Computed values

* Ca$_2$Ni$_2$Ge [Fdd2, orthorhombic]: r2SCAN average Bader volume per Ca atom 14.3 Å^3, average Bader volume per Ni atom 20.8 Å^3, average Bader volume per Ge atom 25.0 Å^3
* CaPd2Sn [R-3m]: r2SCAN nearest-neighbour Pd–Sn distance 2.71 Å, nearest-neighbour Ca–Pd distance 2.89 Å
* Li2CaBr4 [C2/m]: r2SCAN+rVV10 shifted to the HSE06 gap direct absorption onset at α = 1 μm⁻¹ 6.04 eV, calculated optical absorption onset relative to E$_g$ 0.11 eV, direct absorption onset at α = 10 μm⁻¹ 6.45 eV, direct absorption coefficient at 589 nm 0.00 per μm, limiting efficiency of a 0.5-micrometre-thick solar cell based on the direct absorption spectrum 0.0 %
* Sc$_5$Ni$_2$Si [I4/mcm, tetragonal]: r2SCAN average Bader volume per Sc atom 12.9 Å^3, average Bader volume per Ni atom 24.3 Å^3, average Bader volume per Si atom 33.5 Å^3
* Rb$_2$HfBr$_4$Cl$_2$ [C2/m, monoclinic]: r2SCAN+rVV10 shifted to the HSE06 gap refractive index n for 589 nm light polarised nearly normal to the b–c plane 1.85, n (λ = 589 nm, E at 5° to c) 1.90, refractive index at 589 nm for light polarized along b 1.90
* Mo2C [I41/amd]: r2SCAN density 9.17 g/cm³, cohesive energy of the solid 6.35 eV atom⁻¹, Fermi-level density of states 0.424 per eV per atom; vs measured: Mo2C (cph (L'_3), P63/mmc): density = 9.18 g/cm³ (293 K); Mo2C (β, hexagonal, P63/mmc): cohesive energy = 7.18 eV per atom (atomization energy from thermochemical data at 298 K)
* amorphous C57Si27H16 at 2.452 g/cm³: r2SCAN+rVV10 (remark: a learned potential made the glass) pressure 2.4 GPa
* B2 FeCo, isolated Ge impurity: r2SCAN (remark: it replaces Fe; with a chemical potential of -0.43 eV for the replaced atom) solution energy E$_{sol}$ (elemental solute reference) -0.30 eV
* Ba$_2$NF [R$\bar{3}$m, rhombohedral], mobile electrons: HSE06 + spin-orbit coupling thermoelectric power at 900 K and a carrier density of 1e+18 cm⁻³ -667 μV/K, thermoelectric power at 900 K and a carrier density of 1e+19 cm⁻³ -469 μV/K, thermoelectric power at 900 K and a carrier density of 1e+20 cm⁻³ -275 μV/K, thermoelectric power at 900 K and a carrier density of 1e+21 cm⁻³ -108 μV/K
* Ta2V4In3C3 [C2/c]: r2SCAN 5p orbital population per In atom (occupied states) 2.3, mean energy of the filled indium 5p states measured from the Fermi level -3.71 eV, 2p orbital population per C atom (occupied states) 3.3, mean energy of the filled carbon 2p states measured from the Fermi level -4.79 eV
* La$_4$Ni$_3$C$_5$ [C2/m, monoclinic]: r2SCAN (remark: metallic, and in good metals electrons carry most of the heat) bulk/shear modulus ratio 2.59, speed of longitudinal sound waves 4.65 km s⁻¹, sound velocity v$_T$ (shear mode) 2.35 km s⁻¹, Debye sound velocity v$_D$ 2.63 km s⁻¹, θ$_{Debye}$ 306 K, minimal lattice thermal conductivity (k$_{min}$) 0.79 W m⁻¹ K⁻¹
* Ba$_3$CrNb$_2$O$_9$ [P$\bar{3}$m1, trigonal], calculated at 300 K: r2SCAN+U median mean free path of heat-carrying phonons 81 nm, median group velocity of heat-carrying phonons 3.3 km s⁻¹, median relaxation time τ of the heat carriers 22 ps
* PuSbO4(OH)2 [P-1]: r2SCAN shifted to the HSE06 gap static refractive index n(0) 2.06, high-frequency relative permittivity 4.24, real refractive index (589 nm) 2.14, static electronic birefringence 0.345, birefringence Δn at 589 nm 0.400, direct absorption onset at α = 1 μm⁻¹ 2.78 eV
* Sr$_2$Ta$_2$O$_7$ [C2/m, monoclinic]: r2SCAN (remark: without LO-TO splitting) top zone-centre optical mode 889 cm⁻¹
* amorphous As27Si10Ge9Se54: r2SCAN+rVV10 (remark: a learned potential made the glass; this method failed its lab check; its conductivities tend to be low) vibrational thermal conductivity at 100 K in the Allen–Feldman model 0.126 W m⁻¹ K⁻¹, vibrational thermal conductivity at 150 K in the Allen–Feldman model 0.134 W m⁻¹ K⁻¹, vibrational thermal conductivity at 200 K in the Allen–Feldman model 0.138 W m⁻¹ K⁻¹, vibrational thermal conductivity at 250 K in the Allen–Feldman model 0.140 W m⁻¹ K⁻¹, vibrational thermal conductivity at 400 K in the Allen–Feldman model 0.142 W m⁻¹ K⁻¹, vibrational thermal conductivity at 500 K in the Allen–Feldman model 0.143 W m⁻¹ K⁻¹
* CsThS$_2$F [P2$_1$/m, monoclinic], (100) slab, film 7.9 angstroms in thickness: HSEsol conduction band minimum below the vacuum level 1.88 eV